KBi(C2O4)2·5H2O (Fdd2) by r²SCAN+rVV10 → Vzz at the K nucleus 2.27 ×10²¹ V/m², quadrupole asymmetry parameter for potassium 0.56, abs(CQ) for K 3.31 MHz, maximum potassium nuclear quadrupole resonance (NQR) frequency 1.74 MHz, Vzz at the Bi nucleus 8.68 ×10²¹ V/m², quadrupole asymmetry parameter for bismuth 0.50
YPtSn (Pnma) by r2SCAN meta-GGA → Vzz at the Y nucleus 1.08 ×10²¹ V/m², Vzz at the Sn nucleus 11.1 ×10²¹ V/m², quadrupole asymmetry parameter for tin 0.01
RbNa3Cu2As2 (Pm) by r2SCAN meta-GGA → Vzz at the Rb nucleus -3.88 ×10²¹ V/m², quadrupole asymmetry parameter for rubidium 0.06, abs(CQ) for Rb 12.5 MHz, maximum rubidium nuclear quadrupole resonance (NQR) frequency 6.27 MHz, Vzz at the Cu nucleus -8.61 ×10²¹ V/m², quadrupole asymmetry parameter for copper 0.21
RbSnBr2F (P21/m) by r²SCAN+rVV10 → Vzz at the Rb nucleus -1.09 ×10²¹ V/m², quadrupole asymmetry parameter for rubidium 0.62, abs(CQ) for Rb 3.51 MHz, maximum rubidium nuclear quadrupole resonance (NQR) frequency 1.86 MHz, Vzz at the Sn nucleus -15.3 ×10²¹ V/m², quadrupole asymmetry parameter for tin 0.18